We ran r2SCAN, quasi-harmonic to first order on orthorhombic ScCo₂Sn₂ (Pmmn) and found that its mean linear thermal expansion at 300 K by r2SCAN is 12.5 10⁻⁶/K, its mean linear thermal expansion from 300 to 1000 K by r2SCAN is 13.0 10⁻⁶/K, its mean Grüneisen parameter at 300 K by r2SCAN is 1.62 and its thermal pressure coefficient at 300 K by r2SCAN is 3.63 MPa/K.
When zinc-blende BeS (F-43m) is calculated with r2SCAN+rVV10, quasi-harmonic to first order, the mean linear thermal expansion at 300 K by r2SCAN is 6.4 10⁻⁶/K, the mean linear thermal expansion from 300 to 1000 K by r2SCAN is 8.7 10⁻⁶/K, the mean Grüneisen parameter at 300 K by r2SCAN is 0.89 and the thermal pressure coefficient at 300 K by r2SCAN is 1.85 MPa/K.